{"compound": "rhombohedral Li8PtO6", "space_group": "R-3", "method": "r²SCAN", "energy of formation [eV per atom]": -1.80}
{"compound": "rhombohedral CsZr2V3O12", "space_group": "R-3c", "method": "PBEsol", "energy of formation [eV per atom]": -2.79}
{"compound": "monoclinic LiYCl4", "space_group": "P2/c", "method": "r2SCAN+rVV10", "energy of formation [eV per atom]": -2.48}
{"compound": "orthorhombic Ta2Ni3Se8", "space_group": "Pbam", "method": "r²SCAN", "energy of formation [eV per atom]": -0.69}
{"compound": "chalcopyrite AgInSe2", "space_group": "I-42d", "method": "r2SCAN+rVV10", "energy of formation [eV per atom]": -0.50, "observed": "formation enthalpy = -241.8 kJ/mol"}
{"compound": "triclinic Y2Hf3Zr2O13", "space_group": "P1", "method": "PBE", "energy of formation [eV per atom]": -3.48}
{"compound": "wurtzite AlAs", "space_group": "P63mc", "method": "r²SCAN", "energy of formation [eV per atom]": -0.63, "observed": "AlAs (F-43m): formation enthalpy = -27.8 kcal/mol (298 K)"}
{"compound": "trigonal LiCu3Ga2", "space_group": "P-3m1", "method": "r²SCAN", "energy of formation [eV per atom]": -0.17}